Ag₂AuSiS₄ (I4̄2m), (001) surface, half a layer of Ag termination above 2 S | DFT-r2SCAN | surface energy 0.31 J/m²
CuGeAsTe (R3m), (0001) surface | DFT-r2SCAN | surface energy 0.45 J/m²
Co7Al3 (C2/m), (100) surface | DFT-r2SCAN | surface energy 2.42 J/m²
Bi₃SeS₃ (P2₁/m), (001) surface, SeS termination above 2 Bi | r2SCAN+rVV10 | surface energy 0.36 J/m²